Formula	Space group	Case	Theory	Remark	Result
HgBeTe2	Pna21	(110) surface	r2SCAN+rVV10	-	specific surface energy 0.3 J/m^2
La2TeS2	Immm, No. 71	-	r2SCAN+rVV10	-	nearest-neighbour bond length d(La–S) 2.86 angstrom; nearest-neighbour bond length d(La–Te) 3.24 angstrom
CuAgCdGeS2Te2	C2, No. 5	-	r²SCAN	-	lowest zone-center optical phonon frequency (negative if imaginary) 29.11 cm^-1
dolerophanite (Cu2SO5)	-	F substitutional on O (site 3 of 4), 1 out of 20	GGA-PBEsol	-	electronic density of states near the Fermi level (within about 0.4 eV) 0.316 states/eV per atom; spin polarization P close to the Fermi level -29.28 %; cell spin magnetic moment 3.004 Bohr magnetons; maximum spin magnetic moment on a single atom 0.510 Bohr magnetons
Ba2Sc2O5	P4/mmm	-	r²SCAN	-	ab-plane effective electron mass 0.74 mₑ; electron effective mass along c 0.80 mₑ
CaV2O2F8	C2/m, No. 12	-	r2SCAN+rVV10	-	nearest-neighbour bond length d(V–O) 1.55 angstrom; nearest-neighbour bond length d(V–F) 1.80 angstrom; nearest-neighbour bond length d(Ca–F) 2.31 angstrom
Al3P2As	P3m1, No. 156	-	GGA-PBEsol	-	CBM effective mass 0.32 mₑ
Mg3NiO4	Pm-3m, No. 221	temperature: 300, mass of: Ni, mass: 24.3	Boltzmann equation in the hybrid HSE06, with Ni's mass set to 24.3	without scattering by spins	BTE-calculated LTC along the b axis at room temperature using the HSE06 hybrid functional with one element assigned a different mass 58.02 W/m-K; c-axis κL at room temperature (HSE06, phonon BTE, one element's mass modified) 58.02 W/m-K
Sr3CoO5	I4/mcm, No. 140	-	r2SCAN+U shifted to the HSE06 gap	-	long-wavelength index of refraction 2.12; high-frequency dielectric constant 4.50; n(589 nm) 2.87; zero-frequency electronic birefringence Δn(0) 0.127; birefringence value (Δn) at λ = 589 nm 0.977; absorption threshold for vertical transitions at α = 1 μm⁻¹ 2.09 eV
Ga2Al2BAs5	R3m, No. 160	neutral Ga vacancy (site 2 of 2), 40-site supercell, all Δμ = 0 relative to the elemental phases	r2SCAN+D3(BJ)	doubtful: it includes the strain energy of another functional's geometry	formation enthalpy 3.4 eV
Ta5NbC3	P3m1, No. 156	-	GGA-PBEsol	-	lowest zone-center optical phonon frequency (negative if imaginary) 59.04 cm^-1; phonon-limited in-plane resistivity ρab at room temperature 17.71 uOhm cm; c-axis ρe-ph at room temperature 15.41 uOhm cm; λe-ph 0.181; electron MFP at room temperature 16.62 nm
Ba2Zr3WF20	P1, No. 1	-	r²SCAN	the magnetic order is undecided	max. atomic moment 0.91 Bohr magnetons; magnetization 0.06 T; ferromagnetic stabilization energy relative to the lowest competing magnetic order 0.0 meV per magnetic atom
BeGeN2	I-42d	interstitial N	HSE	-	ε(2+/1+) − Ev 0.46 eV; Ec − ε(2+/1+) 4.00 eV; ε(1+/0) − Ev 2.08 eV; Ec − ε(1+/0) 2.37 eV; ε(0/1−) − Ev 2.88 eV; Ec − ε(0/1−) 1.58 eV
TiNb5	Cmmm	-	r²SCAN	-	interband part of Im ε(ω) at a photon energy of 0.5 eV 116; interband part of Im ε(ω) at a photon energy of 0.75 eV 51; interband part of Im ε(ω) at a photon energy of 1 eV 26; interband part of Im ε(ω) at a photon energy of 1.25 eV 20; interband part of Im ε(ω) at a photon energy of 1.5 eV 17; interband part of Im ε(ω) at a photon energy of 2 eV 15
SrLaMgTaO6	Pc	Ca on La's site	r2SCAN with HSE06 band edges	-	ε(0/1−) − Ev 0.97 eV; Ec − ε(0/1−) 4.83 eV
LaPtGe	P-6m2, No. 187	-	r²SCAN	-	volume-normalised absorption cross-section of a small spherical particle in water over 400–700 nm 20 μm²/μm³; volume-normalised absorption cross-section of a small spherical particle in water over 700–1350 nm 5.8 μm²/μm³
HfMoNb	P3m1, No. 156	-	GGA-PBEsol	-	K0 174 GPa
Ag2MgGaF7 weberite	-	-	r²SCAN	has imaginary modes	high-frequency dielectric constant 2.47; index of refraction 1.57; optical anisotropy Δn 0.013; reflectivity below the band gap 0.050; electronic part of the polarisability (αel) 11.1 Å³ per formula unit; maximum polar-mode LO frequency ωLO 596 cm^-1
LiGa(SeO3)2	I-42d, No. 122	-	r²SCAN	-	frequency of the strongest IR mode 735 cm^-1; integrated intensity of the strongest infrared absorption band 1372 km/mol; total infrared absorption intensity 5725 km/mol; maximum polar-mode LO frequency ωLO 856 cm^-1
cubic perovskite CsYbCl3	Pm-3m, No. 221	-	HSE	-	lowest zone-center optical phonon frequency (negative if imaginary) 34.28 cm^-1
FePd5Ga2	Pbam, No. 55	-	r²SCAN	-	net magnetic moment μ 0.5 μ_B/atom
BaPt3As	Cmcm, No. 63	-	r²SCAN	-	As NQCC (absolute value) 48.6 MHz; max. NQR freq. (As) 26.8 MHz
GaInSb (Ga fraction 0.244)	F-43m, No. 216	randomly mixed alloy	HSE	-	computed Eg (with SOC) 0.18 eV; computed band-gap bowing 0.41 eV
CuAl5Te8	C2, No. 5	T = 300 K	r2SCAN+rVV10	-	median heat-carrier MFP 100 nm; v_median of heat-carrying phonons 1.9 km s⁻¹; κ-weighted median phonon relaxation time 50 ps